| Formula | Symmetry | Functional | Result |
|---|---|---|---|
| Na4Ce3ThS8 | R-3m, No. 166 | HSE06 | calculated energy gap 0.0 eV |
| K3MgNi2F9 | P-3m1, No. 164 | HSE06 | calculated direct band gap 6.47 eV |
| Sc4SnAsSe2 | P2/m, No. 10 | r²SCAN | stiffness coefficient c11 139 GPa; stiffness coefficient c12 45.3 GPa; stiffness coefficient c13 51.7 GPa; stiffness coefficient c22 134 GPa; stiffness coefficient c23 53.5 GPa; stiffness coefficient c33 131 GPa |
| SrPr2Sc2O7 | I4/mmm, No. 139 | r²SCAN | conduction-band effective mass parallel to the ab plane 0.65 m0; electron effective mass me* along the c direction 0.73 m0 |
| Ba2ScGaO5 | Imma, No. 74 | r²SCAN | stiffness coefficient c11 223 GPa; stiffness coefficient c12 56.9 GPa; stiffness coefficient c13 66.4 GPa; stiffness coefficient c22 181 GPa; stiffness coefficient c23 87.3 GPa; stiffness coefficient c33 215 GPa |
| Co9FeO20 | P-1, No. 2 | r2SCAN+U+rVV10 | modulus of rigidity (G) 41.8 GPa; tensile modulus 106 GPa; Poisson coefficient 0.27; ρ 5.02 g/cm^3; bulk modulus B 47.1 GPa; A^U 11 |
| Ti2Rh5Sn | Pbam, No. 55 | r²SCAN | real part of the dielectric constant at a wavelength of 633 nm 17; imaginary permittivity ε″ at 633 nm 40 |
| Ag4AuBr5 | R3m, No. 160 | r2SCAN+rVV10 | ab-plane hole mass 0.42 m0 |